| formula | symmetry | theory | result |
|---|---|---|---|
| TiRuSi | Pnma | r2SCAN | calculated band gap 0.00 eV |
| YCu6Si2 | #123 | r2SCAN | reflectance (450 nm) 46 %; reflectance (550 nm) 52 %; reflectance (633 nm) 63 %; reflectance (650 nm) 64 % |
| RhPd12Cu3 | #123 | r2SCAN | states at the Fermi level 1.04 per eV per atom |
| AuInGa2O6 | #12 | r2SCAN | calculated least direct gap 1.25 eV |